DFT results

## Br1 Na1 O2 (space group C2/c, monoclinic)
r2SCAN, of the electrons alone, at long wavelengths results
optical refractive index: 1.766
linear birefringence: 0.340